DFT results

NaTlCuCl$_6$ (C2, No. 5) by r2SCAN+rVV10 → E$_{hull}$ 17 meV atom⁻¹, cohesive energy 2.87 eV atom⁻¹, mass per unit volume 3.84 g/cm3, SOC-corrected formation energy -1.136 eV atom⁻¹
Rb3UNp2S6 (C2/m) by r2SCAN+rVV10 → E$_{hull}$ 0.0 meV atom⁻¹, cohesive energy 4.94 eV atom⁻¹, mass per unit volume 5.62 g/cm3, SOC-corrected formation energy -1.832 eV atom⁻¹